DFT results

Fe4VGe [C2/m]
functional: DFT-r2SCAN
energy above the hull (EAH): 82 meV atom⁻¹
cohesion energy: 4.60 eV per atom
density of states at the Fermi level: 0.62 per eV per atom
Sommerfeld parameter γ from the bare DOS at E_F: 8.76 mJ/(mol K²)
crystal density: 7.83 g/cc